formula; symmetry; method; result
SiP; R3̄m, No. 166; SCAN+rVV10; unit cell volume (hexagonal axes, 12 atoms) 243.3 Å³
Ag₄CTe₆O; P6̄2m, No. 189; DFT (PBE); unit cell volume (Z = 1) 298.5 Å³
SrAs3; C2/m; PET-MAD-S 1.6 (machine-learned potential); "unit cell volume 407.3 Å³; number of formula units Z 4; volume per atom 25.46 Å³"
ordered BaTi₀.₅Zr₀.₅O₃; P4/mmm, No. 123; DFT (PBEsol); "cell volume V 136.2 Å³; number of atoms in the cell 10"
Ag₂In; C2/c, No. 15; DFT (r2SCAN); unit cell volume (12 atoms) 226.7 Å³
Ti₃Ta₂VN₆; Amm2, No. 38; rev-vdW-DF2; unit-cell volume (Z = 2) 232.5 Å³
V₅MnSi₂; P4̄m2, No. 115; PET-OMat-S (machine-learned potential); "unit cell volume 100.7 Å³; number of formula units Z 1"
Ca₃ZnAl₃Ge₂; P6̄2m, No. 189; MACE-MPA-0 (machine-learned potential); "unit cell volume (Z = 1) 188.8 Å³; volume per atom 20.97 Å³"
CaMgPH; P6₃mc, No. 186; DFT (PBEsol); "conventional cell volume (Z = 2) 145.8 Å³; volume per atom 18.22 Å³"
Cs₆TeSF₂; Fm3̄m, No. 225; DFT (PBE); unit cell volume (40 atoms) 1582 Å³
HfWSe₂Te₂; P2/m, No. 10; DFT (r2SCAN); unit cell volume (6 atoms) 158.4 Å³
Li₄Dy₃YS₈; R3̄m, No. 166; DFT (r2SCAN); unit cell volume (hexagonal axes, 48 atoms) 977.8 Å³
Hf₃RhNi₂Al₃; P6̄2m, No. 189; r²SCAN-L; "conventional cell volume (9 atoms) 143.9 Å³; volume per atom 15.99 Å³"
FeAlRh2O6; P-6m2; r²SCAN+U; volume of the unit cell (Z = 1) 102.3 Å³
RaPa₂S₅; I4/mcm, No. 140; r²SCAN+rVV10; unit-cell volume (Z = 4) 793.3 Å³
Bi₂MnBr₈; C2/m, No. 12; r²SCAN+U+rVV10; "unit cell volume 661.1 Å³; number of atoms in the cell 22; volume per atom 30.05 Å³"